Computed values

Within r2SCAN+rVV10, tetragonal Li4NpO5 in #87 is found to have a B_0 of 96 GPa. Si_As in trigonal AlAsO4 in #152 was studied in r2SCAN with HSE06 band edges (remark: further charges may be stable), where its number of singly occupied orbitals in the 0 charge state equals 1 and its number of singly occupied orbitals in the -1 charge state equals 0.00. Within r²SCAN, the tetragonal TbRh2Ge2 (0 0 1) surface in #139 is found to have a surface energy γ of 1.28 J/m^2. Within AM05, orthorhombic LuGe3 in #63 is found to have an electronic density of states near the Fermi level (within about 0.2 eV) of 0.309 states/eV per atom. cubic Cd3BeSe4 in #215 was studied in a search for surface states (r2SCAN+rVV10), where its theoretical extension of empty surface states into the gap from the conduction band edge equals 0.00 eV, its theoretical band gap narrowing due to occupied surface states equals 0.07 eV and its theoretical total extent of surface states into the band gap equals 0.07 eV. Within r²SCAN, SrAuF6 in P-1 is found to have an elastic stiffness constant C11 of 101 GPa, an elastic stiffness constant C12 of 38.9 GPa, an elastic stiffness constant C13 of 34.4 GPa, an elastic stiffness constant C22 of 69.4 GPa, an elastic stiffness constant C23 of 36.5 GPa and an elastic stiffness constant C33 of 72.4 GPa. Within r²SCAN, orthorhombic AgInSn in #46 is found to have a B_0 of 62 GPa. MgGa2O4 (001) with an Au (111) overlayer was studied in r2SCAN+rVV10, where its equilibrium interfacial distance d_0 equals 2.61 Å. orthorhombic Ta7Al in #65 (on the lattice of V7Al) was studied in r²SCAN, where its electronic density of states near the Fermi level (within about 0.2 eV) equals 0.670 states/eV per atom. Li3Sm2DySe6 in C2/m was studied in r2SCAN shifted to the HSE06 gap, where its RI (long-wavelength limit) equals 2.48, its ε_∞ equals 6.17, its refractive index at a wavelength of 589 nm equals 2.67, its double refraction at long wavelengths equals 0.111, its birefringence (λ = 589 nm) equals 0.150 and its optical absorption edge at 1 μm⁻¹ (direct transitions only) equals 3.32 eV. Within r²SCAN, orthorhombic CoNiB in #43 is found to have an average atomic basin volume of cobalt from Bader analysis of 9.8 Å³, an average atomic basin volume of nickel from Bader analysis of 10.6 Å³ and an average atomic basin volume of boron from Bader analysis of 7.2 Å³. The (Mg_Hf–Sr_Hf) defect complex in monoclinic HfO2 in #14 was studied in HSE (remark: the host may rearrange around Mg_Hf–Sr_Hf(-2)), where its pairing energy (positive means attraction) for Mg_Hf^× + Sr_Hf′′ ⇌ (Mg_Hf–Sr_Hf)′′ equals 1.33 eV. Within r²SCAN, Ca2Pt2Ga3Ge in Cm is found to have a B_0 of 77 GPa. Within r2SCAN+rVV10, monoclinic Ba3IrCl2 in #12 is found to have a free-carrier plasma frequency of 1.18 eV, an rms band velocity at the Fermi level of 1.68 ×10⁵ m/s, a resistivity–mean free path product (ρλ) of 62.9 ×10⁻¹⁶ Ω m², a plasma frequency along the direction where it is lowest of 1.07 eV, a largest principal plasma frequency of 1.24 eV and a best-axis ρλ of 56.5 ×10⁻¹⁶ Ω m². hexagonal Zr2Rh3Ge in #194 was studied in r²SCAN, where its hyperbolic spectral bandwidth Δ(ħω) equals 0.00 eV and its avg. Im ε_inter for λ from 800 to 2500 nm equals 45. Within r²SCAN, CrB-type ScSi (at 7.5 GPa) is found to have a lowest optical-branch frequency at the BZ center (negative for an imaginary mode) of 205.8 cm^-1.